[HSE06 hybrid DFT] nickel scandium rhodium oxide (NiScRhO₅) (P2₁/c) (remark: the magnetic order is undecided): site magnetic moment (max.) = 0.93 Bohr magnetons, magnetization = 0.30 T
[r2SCAN meta-GGA] TiAu2 (I4/mmm): site magnetic moment (max.) = 0.66 Bohr magnetons, magnetization = 0.00 T, magnitude of the spin polarisation of the Fermi-level density of states = 0.00 %, E(lowest non-FM order) − E(FM) = -19 meV per magnetic atom